Compound & Space group & Functional & Remark & Result \\
\hline
NaNiF$_4$ & C2, #5 & r2SCAN+U & - & volume of the conventional unit cell 445.7 Å³; number of formula units Z 6 \\
UNI & P4/nmm, #129 & vdW-DF2 & - & volume of the conventional unit cell (6 atoms) 161.1 Å³ \\
VNi$_2$Te$_3$ & P2$_1$/m, #11 & rVV10 & - & volume of the conventional unit cell 269.2 Å³; number of atoms in the cell 12 \\
CaYCo$_2$C$_2$ & P$\bar{4}$m2, #115 & r2SCAN & - & volume of the conventional unit cell (Z = 1) 94.44 Å³; volume per atom 15.74 Å³ \\
Sc$_2$Ga$_2$InN$_5$ & Immm, #71 & PBEsol & - & volume of the conventional unit cell (20 atoms) 216.8 Å³ \\
bismuth selenide iodide & Pnma, #62 & PBE & - & volume of the conventional unit cell 451.8 Å³; number of formula units Z 4 \\
K$_2$Tl$_3$Br$_5$ & C2/m, #12 & r2SCAN+rVV10 & - & volume of the conventional unit cell 706.0 Å³; number of formula units Z 2 \\
L12 Ni3Ge & Pm-3m & rVV10 & - & volume of the conventional unit cell (4 atoms) 46.64 Å³ \\
Nb2N & P42/mnm & r2SCAN & - & volume of the conventional unit cell (6 atoms) 82.13 Å³ \\
neodymium ditelluride & P4/nmm, #129 & r2SCAN+rVV10 & - & volume of the conventional unit cell 183.8 Å³; number of atoms in the cell 6 \\
BeCdHgS$_3$ & Cm, #8 & r2SCAN & - & volume of the conventional unit cell 255.1 Å³; number of atoms in the cell 12 \\
Ga$_4$PSb$_3$ & P$\bar{4}$3m, #215 & PBEsol & - & volume of the conventional unit cell 209.8 Å³; number of formula units Z 1 \\
As & C2/m & r2SCAN+D4 & - & volume of the conventional unit cell 87.45 Å³; number of atoms in the cell 4 \\
KPt$_2$ScS$_6$ & C2/m, #12 & r2SCAN & - & volume of the conventional unit cell 509.0 Å³; number of formula units Z 2; volume per atom 25.45 Å³ \\
Bi$_4$SeS & P$\bar{3}$m1, #164 & optPBE-vdW & - & volume of the conventional unit cell (12 atoms) 377.4 Å³; volume per atom 31.45 Å³ \\
Na$_2$ThSb$_2$ & P$\bar{3}$m1, #164 & r2SCAN+D3(BJ)-ATM+SOC & - & volume of the conventional unit cell (5 atoms) 155.8 Å³ \\
LiAl$_2$Ti$_2$NbO$_{10}$ & Amm2, #38 & r2SCAN & - & volume of the conventional unit cell (32 atoms) 352.6 Å³ \\
Sn$_2$PbCdS$_4$ & P4/mmm, #123 & PBEsol & - & volume of the conventional unit cell 185.8 Å³; number of formula units Z 1 \\
TiSnTe$_4$ & P222$_1$, #17 & r2SCAN & - & volume of the conventional unit cell (Z = 2) 377.9 Å³ \\
BaNbReO7 & R-3 & r2SCAN & - & volume of the conventional unit cell (hexagonal axes, Z = 6) 934.2 Å³ \\
RbCdClBr2 & P21/m & r2SCAN+D3(BJ)-ATM & - & volume of the conventional unit cell (Z = 2) 318.3 Å³ \\
TaAu & Cmcm, #63 & r2SCAN+rVV10 & - & volume of the conventional unit cell (Z = 4) 137.7 Å³ \\
Bi$_3$SbS$_3$Te$_3$ & Pm, #6 & PBE+D3(BJ) & - & volume of the conventional unit cell (Z = 1) 289.3 Å³ \\
CdHgZnTe$_3$ & P3m1, #156 & Stillinger-Weber (force field) & - & volume of the conventional unit cell 191.1 Å³; number of atoms in the cell 6 \\
Ca$_4$O$_3$ & R$\bar{3}$m, #166 & rev-vdW-DF2 & - & volume of the conventional unit cell (hexagonal axes, 21 atoms) 350.3 Å³; volume per atom 16.68 Å³ \\
LiY$_3$SiS$_7$ & P6$_3$, #173 & r2SCAN & - & volume of the conventional unit cell (24 atoms) 479.8 Å³ \\
FeAu$_2$Ni & P4/mmm, #123 & PBEsol & not the ground state & volume of the conventional unit cell (4 atoms) 56.60 Å³; volume per atom 14.15 Å³ \\
Na2HgSnSeS3 & P1 & SevenNet-0 (machine-learned potential) & - & volume of the conventional unit cell (Z = 1) 231.4 Å³ \\
PtAgCuAl & Pmmm & EAM (force field) & doubtful: it relaxed to a cell whose proportions differ from the given one's by over 8% & volume of the conventional unit cell 58.49 Å³; number of formula units Z 1 \\
TiCoZn$_2$ & Fm$\bar{3}$m, #225 & PBEsol & - & volume of the conventional unit cell 203.7 Å³; number of atoms in the cell 16 \\
GeOS & P4/nmm & PBE+D3(BJ) & - & volume of the conventional unit cell (6 atoms) 81.12 Å³ \\
Sc$_4$PAsSb$_2$ & P2/m, #10 & PBEsol & - & volume of the conventional unit cell 172.6 Å³; number of formula units Z 1; volume per atom 21.57 Å³ \\